First-principles data

half-Heusler AuMgSn [F$\bar{4}$3m] by r2SCAN => isochoric heat capacity (50 K) 29.7 J/(mol K), isochoric heat capacity (100 K) 54.0 J/(mol K), isochoric heat capacity (200 K) 68.1 J/(mol K), isochoric heat capacity (298 K) 71.7 J/(mol K), isochoric heat capacity (600 K) 74.1 J/(mol K), isochoric heat capacity (1000 K) 74.4 J/(mol K)
trigonal Cd2Os(CN)6 [P-31m] by r2SCAN => vibrational entropy (50 K) 34 J/(mol K), vibrational entropy (100 K) 99 J/(mol K), vibrational entropy (200 K) 216 J/(mol K), vibrational entropy (298 K) 310 J/(mol K), vibrational entropy (600 K) 513 J/(mol K), vibrational entropy (1000 K) 681 J/(mol K)
F$_{7}$V$_{2}$ [C2/c] by r²SCAN+U => isochoric heat capacity (50 K) 37.8 J/(mol K), isochoric heat capacity (100 K) 87.3 J/(mol K), isochoric heat capacity (200 K) 150.3 J/(mol K), isochoric heat capacity (298 K) 180.9 J/(mol K), isochoric heat capacity (600 K) 211.5 J/(mol K), isochoric heat capacity (1000 K) 219.6 J/(mol K)
ordered Na$_{0.2}$Li$_{0.8}$F [R$\bar{3}$m] by r²SCAN, harmonic => vibrational entropy at 298 K by r2SCAN 38.2 J/(mol K), highest phonon at Γ without the LO shift by r2SCAN 626 cm⁻¹, most imaginary phonon (negative, or 0 if there is none) by r2SCAN 0 cm⁻¹, lowest optical phonon at Γ (negative if imaginary) by r2SCAN 55 cm⁻¹, mean phonon frequency by r2SCAN 306 cm⁻¹, zero-point energy by r2SCAN 56.9 meV per atom
Sc$_{4}$SiTe$_{3}$ [P2/c] by r2SCAN => energy above hull 5 meV/atom, cohesive energy 4.69 eV/atom, states at Fermi level 0.46 per eV per atom, unenhanced Sommerfeld coefficient 8.72 mJ/(mol K²), density 5.02 g/cm³, formation energy with spin-orbit coupling -1.230 eV/atom
W2CrRh9 [P4/mmm] by r2SCAN => energy above hull 15 meV/atom, cohesive energy 5.92 eV/atom, states at Fermi level 0.72 per eV per atom, unenhanced Sommerfeld coefficient 20.4 mJ/(mol K²), density 13.33 g/cm³, formation energy with spin-orbit coupling -0.217 eV/atom
CCoY [Pmmm] by r²SCAN, quasi-harmonic to first order, at constant pressure, with the electrons' part, if any => heat capacity at constant pressure at 300 K by r2SCAN 61.5 J/(mol K)
B2 MgY [Pm$\bar{3}$m] by PET-OMAD-S (machine-learned potential) => mean linear thermal expansion coefficient at 300 K 15.63 10⁻⁶/K, mean Grüneisen parameter at 300 K 1.283, heat capacity at constant pressure at 300 K 48.44 J/(mol K), entropy at 298.15 K 73.60 J/(mol K)
SrNiIn4 [Cmcm] by r2SCAN => isochoric heat capacity (50 K) 75.6 J/(mol K), isochoric heat capacity (100 K) 120.6 J/(mol K), isochoric heat capacity (200 K) 141.0 J/(mol K), isochoric heat capacity (298 K) 145.8 J/(mol K), isochoric heat capacity (600 K) 148.8 J/(mol K), isochoric heat capacity (1000 K) 149.4 J/(mol K)
Sc2Zr2Rh3 [R-3m] by r2SCAN => energy above hull 58 meV/atom, cohesive energy 5.92 eV/atom, states at Fermi level 0.49 per eV per atom, unenhanced Sommerfeld coefficient 8.05 mJ/(mol K²), density 7.18 g/cm³
Y3RuSe [P21/m] by r²SCAN+rVV10 => energy above hull 107 meV/atom, cohesive energy 5.39 eV/atom, states at Fermi level 0.67 per eV per atom, unenhanced Sommerfeld coefficient 7.90 mJ/(mol K²), density 5.71 g/cm³
Na$_{2}$PtSe$_{2}$ [Cmc2$_{1}$] by r²SCAN+rVV10, harmonic => ratio of the lowest phonon gap's upper edge to its lower (1 if there is no gap) by r2SCAN 1, zero-point energy by r2SCAN 26.6 meV per atom, vibrational entropy at 298 K by r2SCAN 187.5 J/(mol K)